DFT results

Q: What does r2SCAN give for perovskite strontium hafnium sulfide (Pnma) (at 600 K)?
A: The a-axis κph within one 100 nm crystallite is 1.1 W m⁻¹ K⁻¹, the intragrain lattice thermal conductivity along b for a grain size of 100 nm is 1.1 W m⁻¹ K⁻¹ and the c-axis κph within one 100 nm crystallite is 0.93 W m⁻¹ K⁻¹.